First-principles data

LaIrSbO₆ [P312, no. 149]; r²SCAN shifted to the HSE06 gap; theoretical absorption threshold measured from the band-gap energy: 0.08 eV; direct absorption onset at α = 10 μm⁻¹: 1.81 eV; ideal PCE at 0.5 μm absorber thickness (direct transitions only): 20.1 %
HfZrTiS₆ [P3m1, no. 156]; rVV10; wavenumber of the lowest-lying optical phonon at the Brillouin zone centre (negative if imaginary): -54.76 1/cm
LaIn₅ [Immm, no. 71]; r²SCAN; real part of the dielectric function at 633 nm: -23; imaginary permittivity ε″ at 633 nm: 28
ScHf3Fe4 [R-3m]; r²SCAN; electric field gradient (EFG) Vzz at scandium nuclei: 0.17 ×10²¹ V/m²; η of the EFG at Sc: 0.00; magnitude of the Sc quadrupole coupling constant: 0.878 MHz; highest-frequency Sc NQR line: 0.188 MHz
BaY₂O₄ [Pnma, no. 62], vacancy on the Y sublattice (V_Y), site 4c at 0.07 0.25 0.39; r²SCAN with HSE06 band edges (remark: further charges may be stable); PL FWHM (300 K, electron capture, initial charge -2): 0.59 eV
Ti₂CuZn [P4/mmm, no. 123]; r²SCAN; magnitude of the Cu quadrupole coupling constant: 13.9 MHz; highest-frequency Cu NQR line: 6.93 MHz; electric field gradient (EFG) Vzz at zinc nuclei: -4.05 ×10²¹ V/m²; η of the EFG at Zn: 0.00; magnitude of the Zn quadrupole coupling constant: 11.9 MHz; highest-frequency Zn NQR line: 3.58 MHz
Y₄MnS₇ [Cm, no. 8]; r²SCAN shifted to the HSE06 gap; refractive index n for 589 nm light polarised normal to (001): 2.64; principal refractive index at 589 nm (4° from a): 2.68; refractive index at 589 nm in a direction 4° from the b axis: 2.71
LiCu₂NbS₄ [I4̄, no. 82]; HSE; theoretical band-gap energy: 2.98 eV
TlCaBrCl₂ [Cmcm, no. 63]; r²SCAN+rVV10; formation energy from the elements: -2.05 eV/atom
C20H14O10Zn [P-1]; r²SCAN+rVV10; electric field gradient (EFG) Vzz at zinc nuclei: 5.21 ×10²¹ V/m²; η of the EFG at Zn: 0.41; magnitude of the Zn quadrupole coupling constant: 15.4 MHz; highest-frequency Zn NQR line: 4.47 MHz
BaMn₂Bi₂ [I4/mmm, no. 139]; r²SCAN+rVV10; phonon free energy Fph(50 K): 17 meV/atom; phonon free energy Fph(100 K): 9 meV/atom; phonon free energy Fph(200 K): -22 meV/atom; phonon free energy Fph(298 K): -65 meV/atom; phonon free energy Fph(600 K): -241 meV/atom; phonon free energy Fph(1000 K): -535 meV/atom
R3̄m CdCl₂ (0001) deposited on Fm3̄m BaS (100); r²SCAN+rVV10 with HSE06 band edges; Ev(film) - Ev(substrate): -3.87 eV; Ec(film) - Ec(substrate): -2.07 eV
ScMgNi₅ [P3̄m1, no. 164]; r²SCAN; calculated density: 6.70 g/cc; signed distance to the hull of all other phases (positive above): 19 meV/atom; cohesive energy (E_coh): 4.45 eV/atom; total density of states (TDOS) at EF: 0.68 per eV per atom
BaSrAsI [R3m, no. 160]; r²SCAN+rVV10; energy above the ground-state hull: 5 meV/atom; cohesive energy (E_coh): 3.90 eV/atom; calculated density: 4.63 g/cc; ΔEf with SOC: -1.720 eV/atom
Li₂PbO₃, (010) surface slab, about 14 Å thick, with Cr for the outermost Pb; GGA-PBEsol; average distance from each atom to its closest neighbor: 1.925 Å; thickness between the outermost atoms: 14.59 Å; distance from a substituent to the closest unsubstituted atom of the slab: 1.597 Å
amorphous (ZrO₂)₀.₆₂(TiO₂)₀.₃₈; r²SCAN+rVV10 (remark: a learned potential made the glass; this method failed its lab check; its conductivities tend to be low); thermal conductivity (Allen-Feldman, 300 K): 1.08 W/(m K); thermal diffusivity coefficient at room temperature: 0.415 mm²/s
V6Mo3C8 [P63/mcm]; r²SCAN; calculated density: 6.74 g/cc; signed distance to the hull of all other phases (positive above): 130 meV/atom; cohesive energy (E_coh): 6.58 eV/atom; total density of states (TDOS) at EF: 0.43 per eV per atom
Al2B5N6P [R3m], +1.5% biaxial strain in the (0001) plane; PET-OMat-S (machine-learned potential); wavenumber of the lowest-lying optical phonon at the Brillouin zone centre (negative if imaginary): 113.5 1/cm
Ti₈PdAg₃ [P4/mmm, no. 123]; r²SCAN; average net Bader charge per Pd atom: -1.28 e; average net Bader charge per Ag atom: -1.00 e
HfTiSn₂C₄ [P3m1, no. 156]; PET-OMat-S (machine-learned potential); volume: 15.6 A^3/atom
Mg₃ZnO₄(011̄5) surface [R3̄m, no. 166], terminated by half a layer of Zn, with O beneath, from the bulk band edges; HSE; surface electron affinity χ: 0.79 eV
Ti2VMoN2 [Imm2], -3% uniaxial strain along [001]; r²SCAN; wavenumber of the lowest-lying optical phonon at the Brillouin zone centre (negative if imaginary): 165.1 1/cm
Rb2TiW3O12 [C2]; r²SCAN shifted to the HSE06 gap; direct absorption onset at α = 1 μm⁻¹: 4.51 eV; theoretical absorption threshold measured from the band-gap energy: 0.21 eV; direct absorption onset at α = 10 μm⁻¹: 4.79 eV; α_dir(589 nm): 0.00 per μm; ideal PCE at 0.5 μm absorber thickness (direct transitions only): 0.0 %
LaPO [P21/m]; r²SCAN; volume: 20.9 A^3/atom